First-principles data

PBE run on B3 CaTe finished: unit cell volume (8 atoms) = 358.6 Å³
MACE-MPA-0 (machine-learned potential) run on ordered Al0.75Ga0.25As (P-43m) finished: cell volume V = 187.9 Å³, number of atoms in the cell = 8
r2SCAN run on MoCr2Li3O6 (C2/m) finished: cell volume V (24 atoms) = 217.0 Å³
r2SCAN run on Cs2SiP2 (Ibam) finished: unit cell volume (Z = 4) = 668.6 Å³, volume per atom = 33.43 Å³
PBE run on GaSb (P4/mmm) finished: volume of the conventional unit cell = 151.3 Å³, number of atoms in the cell = 6, volume per atom = 25.22 Å³
PET-MAD-S 1.6 (machine-learned potential) run on Sn3InAgAu (Pmm2) finished: volume of the unit cell = 151.0 Å³, number of atoms in the cell = 6
HSE06 run on Ga3Ir4Si (P4/mmm) finished: cell volume (Z = 1) = 109.5 Å³
PET-MAD-S 1.6 (machine-learned potential) run on BaAuSeF (P4/nmm) finished: volume of the conventional unit cell (8 atoms) = 179.4 Å³
PBE+D3 run on wurtzite InN (P63mc) finished: volume of the conventional unit cell (4 atoms) = 64.77 Å³
r2SCAN run on NaBO2 (I-42d) finished: conventional cell volume (Z = 4) = 135.0 Å³
r2SCAN run on Zr2O9P2 (Cmce) finished: unit cell volume = 691.6 Å³, number of atoms in the cell = 52, volume per atom = 13.30 Å³
PBEsol run on Cr4NbTi (F-43m) finished: unit cell volume (24 atoms) = 317.7 Å³
r2SCAN run on Al4Ca9 (I4/m) finished: cell volume V (26 atoms) = 820.0 Å³
SCAN run on rock-salt SnSe finished: conventional cell volume (8 atoms) = 216.1 Å³
PBEsol run on W3Ir5 (Amm2) finished: volume of the unit cell (Z = 2) = 232.0 Å³
r2SCAN run on TaAlBa2O6 (Fm-3m) finished: unit-cell volume = 507.2 Å³, number of formula units Z = 4